Simulation summary

NpSbTe (space group P4/nmm, No. 129) by PET-OMat-S (machine-learned potential) => volume of the unit cell (6 atoms) 170.3 Å³
Li3Hg2In3Te8 (space group P-4) by HSE => unit-cell volume 538.6 Å³, number of atoms in the cell 16, volume per atom 33.66 Å³
Zn2SiS4 (space group I-42m) by r²SCAN => unit cell volume (14 atoms) 289.7 Å³
Gd2H2I3Br (space group P3m1) by r²SCAN+rVV10 => cell volume (8 atoms) 207.3 Å³
dhcp Al by EAM (force field) => conventional cell volume (4 atoms) 66.87 Å³
Ba3Th3Ni2Zn4Si6 (space group C2/m) by r²SCAN => volume of the conventional unit cell 833.8 Å³, number of formula units Z 2
Cs2RbMg2Cl7 (space group I4/mmm) by r²SCAN+rVV10 => volume of the unit cell 672.0 Å³, number of formula units Z 2
PbSe3 (space group P21/m, No. 11) by r²SCAN+rVV10 => volume of the conventional unit cell (8 atoms) 242.5 Å³, volume per atom 30.31 Å³